According to DFT-r2SCAN, tetragonal Hf2Zn2Al [No. 127] has a cell volume (10 atoms) of 174.9 Å³.
According to r2SCAN+rVV10, rhombohedral NaAlHf2O6 [No. 146] has a unit cell volume (hexagonal axes) of 340.8 Å³, a number of formula units Z of 3 and a volume per atom of 11.36 Å³.
According to DFT (LDA), orthorhombic NbRu [No. 65] has a volume of the unit cell (8 atoms) of 120.8 Å³.
At the r2SCAN+U level, monoclinic VB2O4 [No. 15] shows a conventional cell volume (Z = 4) of 224.6 Å³.
At the DFT-r2SCAN level, tetragonal LaHfNbIr2 [No. 119] shows a unit cell volume (10 atoms) of 217.8 Å³.
According to r2SCAN+rVV10, orthorhombic LiCdAlTe3 [No. 20] has a cell volume of 748.6 Å³ and a number of atoms in the cell of 24.
At the DFT-r2SCAN level, Li3Hg2Re3O12 [I-4m2] shows a unit cell volume of 905.6 Å³ and a number of formula units Z of 2.
According to r2SCAN+rVV10, Ag2CdSnTe2Se2 [C2] has a conventional cell volume (16 atoms) of 484.6 Å³.
According to DFT-PBEsol, tetragonal Ca2CuInS4 [No. 121] has a conventional cell volume of 401.1 Å³, a number of atoms in the cell of 16 and a volume per atom of 25.07 Å³.
According to DFT-PBE, hexagonal TmIr3B3 [No. 176] has a cell volume of 181.2 Å³ and a number of formula units Z of 2.
According to DFT-PBEsol, HfTiN2 [P4/mmm] has a unit cell volume of 42.17 Å³ and a number of formula units Z of 1.
At the PET-OMat-S (machine-learned potential) level, rhombohedral LiYSSe [No. 160] shows a unit cell volume (hexagonal axes) of 261.6 Å³ and a number of formula units Z of 3.